PdCu4Zn4 in I4/mmm / r²SCAN / energy above hull 35 meV/atom / cohesive energy 3.02 eV/atom / states at Fermi level 0.29 per eV per atom / unenhanced Sommerfeld coefficient 6.21 mJ/(mol K²) / density 9.00 g/cm³